Calculated properties

compound	space group	method	result
Mg8Ag	I4/mmm, No. 139	r²SCAN	unit cell volume (18 atoms) 384.5 Å³; volume per atom 21.36 Å³
Pb2SnSSe2	Imm2	PBEsol	conventional cell volume 319.6 Å³; number of atoms in the cell 12
CuGeAsS	Pmn21, No. 31	r²SCAN	conventional cell volume (8 atoms) 160.7 Å³; volume per atom 20.09 Å³
CsN2	I4/mmm, No. 139	MACE-MPA-0 (machine-learned potential)	unit cell volume (Z = 2) 166.2 Å³; volume per atom 27.69 Å³
Au3Zn2	R-3m, No. 166	PET-MAD-S 1.6 (machine-learned potential)	cell volume (hexagonal axes, Z = 3) 247.3 Å³
Hf2ZrTaCo8	R3m	r²SCAN	unit-cell volume (hexagonal axes, 36 atoms) 485.6 Å³; volume per atom 13.49 Å³
rutile TiO2	P42/mnm, No. 136	PBEsol	volume of the conventional unit cell (6 atoms) 62.15 Å³
Ti2MoSe2Te4	P3m1	r²SCAN+rVV10	conventional cell volume 232.3 Å³; number of formula units Z 1
Ti5Ir	Cmmm, No. 65	r²SCAN	unit cell volume (Z = 2) 194.6 Å³
Cu2CdGeS3Te	Cm, No. 8	PBEsol	volume of the unit cell (16 atoms) 340.1 Å³
V12Cu3Ni	I4/mmm	HSE06	unit cell volume (Z = 2) 404.0 Å³; volume per atom 12.63 Å³
Ti2VGe6	C222, No. 21	r²SCAN+SOC	volume of the conventional unit cell (Z = 2) 275.4 Å³; volume per atom 15.30 Å³